r2SCAN+rVV10 shifted to the HSE06 gap predicts that cesium rubidium aluminum arsenide (CsRb2AlAs2) (space group Ibam) has a computed onset above band gap of 0.40 eV, an onset of direct absorption at 10 per μm of 2.02 eV, a direct absorption at 589 nm of 11 per μm and an efficiency of an ideal solar cell 0.5 μm thick by direct absorption of 21.2 %.

r2SCAN+rVV10 shifted to the HSE06 gap predicts that Rb2Np2SnSe6 (space group C2/m) has a computed onset above band gap of 0.09 eV, an onset of direct absorption at 10 per μm of 1.85 eV, a direct absorption at 589 nm of 3.7 per μm and an efficiency of an ideal solar cell 0.5 μm thick by direct absorption of 30.2 %.

r2SCAN+rVV10 shifted to the HSE06 gap gives C12H9Br3N2Zn (space group P-1) a computed onset above band gap of 0.08 eV, an onset of direct absorption at 10 per μm of 3.03 eV, a direct absorption at 589 nm of 0.00 per μm and an efficiency of an ideal solar cell 0.5 μm thick by direct absorption of 6.5 %.

r2SCAN+rVV10 shifted to the HSE06 gap predicts that Rb2ScNpSe4 (space group P2/m) has a computed onset above band gap of 0.02 eV, an onset of direct absorption at 10 per μm of 2.17 eV, a direct absorption at 589 nm of 3.0 per μm and an efficiency of an ideal solar cell 0.5 μm thick by direct absorption of 27.0 %.

r2SCAN shifted to the HSE06 gap + SOC gives lead copper scandium sulfide (PbCuScS3) (space group Cmcm) a computed onset above band gap of 0.58 eV, an onset of direct absorption at 10 per μm of 2.63 eV, a direct absorption at 589 nm of 0.00 per μm and an efficiency of an ideal solar cell 0.5 μm thick by direct absorption of 10.7 %.

r2SCAN shifted to the HSE06 gap gives MgCrN2 (space group P63/mmc) a computed onset above band gap of 0.31 eV, an onset of direct absorption at 10 per μm of 1.76 eV and an efficiency of an ideal solar cell 0.5 μm thick by direct absorption of 22.9 %.

r2SCAN shifted to the HSE06 gap predicts that iridium bismuth arsenide (IrBiAs) (space group P2_1/c) has a computed onset above band gap of 0.25 eV, an onset of direct absorption at 10 per μm of 0.98 eV, a direct absorption at 589 nm of 42 per μm and an efficiency of an ideal solar cell 0.5 μm thick by direct absorption of 7.9 %.

r2SCAN+rVV10 shifted to the HSE06 gap predicts that potassium erbium bismuth telluride (K2ErBiTe4) (space group P2/m) (remark: 4f levels left out) has a computed onset above band gap of 0.05 eV, an onset of direct absorption at 10 per μm of 2.62 eV, a direct absorption at 589 nm of 0.00 per μm and an efficiency of an ideal solar cell 0.5 μm thick by direct absorption of 16.3 %.

r2SCAN+rVV10 shifted to the HSE06 gap gives rubidium cerium scandium selenide (RbCeScSe5) (space group Cmcm) a computed onset above band gap of 0.21 eV, an onset of direct absorption at 10 per μm of 1.97 eV, a direct absorption at 589 nm of 23 per μm and an efficiency of an ideal solar cell 0.5 μm thick by direct absorption of 26.8 %.

r2SCAN+rVV10 shifted to the HSE06 gap gives C30H38O6 (space group P-1) a computed onset above band gap of 0.18 eV, an onset of direct absorption at 10 per μm of 2.83 eV, a direct absorption at 589 nm of 0.00 per μm and an efficiency of an ideal solar cell 0.5 μm thick by direct absorption of 6.2 %.

r2SCAN+rVV10 shifted to the HSE06 gap predicts that silver tin telluride (Ag8SnTe6) (space group Pmn2_1) has a computed onset above band gap of 0.49 eV, an onset of direct absorption at 10 per μm of 2.06 eV, a direct absorption at 589 nm of 12 per μm and an efficiency of an ideal solar cell 0.5 μm thick by direct absorption of 18.5 %.

r2SCAN shifted to the HSE06 gap predicts that Cu2BrCl (space group I-42d) has a computed onset above band gap of 0.01 eV, an onset of direct absorption at 10 per μm of 4.64 eV, a direct absorption at 589 nm of 0.00 per μm and an efficiency of an ideal solar cell 0.5 μm thick by direct absorption of 15.6 %.

r2SCAN+rVV10 shifted to the HSE06 gap predicts that mercury zinc telluride (HgZnTe2) (space group Pmn2_1) has a computed onset above band gap of 0.12 eV, an onset of direct absorption at 10 per μm of 2.17 eV, a direct absorption at 589 nm of 8.7 per μm and an efficiency of an ideal solar cell 0.5 μm thick by direct absorption of 27.6 %.

r2SCAN+rVV10 shifted to the HSE06 gap gives lithium barium platinum chloride (Li2BaPtCl8) (space group P-1) a computed onset above band gap of 0.21 eV, an onset of direct absorption at 10 per μm of 3.50 eV, a direct absorption at 589 nm of 0.00 per μm and an efficiency of an ideal solar cell 0.5 μm thick by direct absorption of 6.1 %.

r2SCAN+rVV10 shifted to the HSE06 gap predicts that Pb2CdUS6 (space group R3) has a computed onset above band gap of 0.12 eV, an onset of direct absorption at 10 per μm of 2.25 eV, a direct absorption at 589 nm of 0.82 per μm and an efficiency of an ideal solar cell 0.5 μm thick by direct absorption of 19.5 %.

r2SCAN+U shifted to the HSE06 gap gives bismuth tungsten oxide (Bi17W3O34) (space group P1) a computed onset above band gap of 0.52 eV, an onset of direct absorption at 10 per μm of 3.61 eV, a direct absorption at 589 nm of 2.8 per μm and an efficiency of an ideal solar cell 0.5 μm thick by direct absorption of 16.1 %.

r2SCAN+rVV10 shifted to the HSE06 gap predicts that RbTiPo2 (space group C2/c) has a computed onset above band gap of 0.04 eV, an onset of direct absorption at 10 per μm of 2.35 eV, a direct absorption at 589 nm of 3.8 per μm and an efficiency of an ideal solar cell 0.5 μm thick by direct absorption of 27.8 %.

r2SCAN+rVV10 shifted to the HSE06 gap gives AuClO2 (space group C2/c) a computed onset above band gap of 0.19 eV, an onset of direct absorption at 10 per μm of 2.21 eV, a direct absorption at 589 nm of 6.5 per μm and an efficiency of an ideal solar cell 0.5 μm thick by direct absorption of 24.5 %.

r2SCAN shifted to the HSE06 gap predicts that CmHSe (space group P-6m2) has a computed onset above band gap of 0.69 eV, an onset of direct absorption at 10 per μm of 3.49 eV, a direct absorption at 589 nm of 0.00 per μm and an efficiency of an ideal solar cell 0.5 μm thick by direct absorption of 4.0 %.

r2SCAN shifted to the HSE06 gap gives silver gallium aluminum oxide (Ag2GaAlO4) (space group P-3m1) a computed onset above band gap of 1.92 eV, an onset of direct absorption at 10 per μm of 4.43 eV, a direct absorption at 589 nm of 0.00 per μm and an efficiency of an ideal solar cell 0.5 μm thick by direct absorption of 0.0 %.

r2SCAN+rVV10 shifted to the HSE06 gap gives RbPuH2Cl8 (space group P-1) a computed onset above band gap of 0.36 eV, an onset of direct absorption at 10 per μm of 2.96 eV, a direct absorption at 589 nm of 0.00 per μm and an efficiency of an ideal solar cell 0.5 μm thick by direct absorption of 11.1 %.

r2SCAN+U shifted to the HSE06 gap predicts that Cr2FeO24P6V3 (space group P1) has a computed onset above band gap of 0.09 eV, an onset of direct absorption at 10 per μm of 3.82 eV, a direct absorption at 589 nm of 0.00 per μm and an efficiency of an ideal solar cell 0.5 μm thick by direct absorption of 11.9 %.

r2SCAN+rVV10 shifted to the HSE06 gap gives C8H12Cl4FeN6 (space group P-1) a computed onset above band gap of 0.05 eV, an onset of direct absorption at 10 per μm of 1.80 eV and an efficiency of an ideal solar cell 0.5 μm thick by direct absorption of 16.3 %.

r2SCAN+rVV10 shifted to the HSE06 gap predicts that gallium monosulfide (space group R-3m) has a computed onset above band gap of 0.37 eV, an onset of direct absorption at 10 per μm of 3.83 eV, a direct absorption at 589 nm of 0.00 per μm and an efficiency of an ideal solar cell 0.5 μm thick by direct absorption of 6.6 %.